Crystal, Symmetry, Theory, Result
Ti3C2 MXene, #194, r²SCAN, mean interband ε2 from 800 to 2500 nm 30
monoclinic Se3 Sn1 Ti1, #11, r2SCAN+rVV10, permittivity at 633 nm (ε1) 6.3; permittivity at 633 nm (ε2) 7.2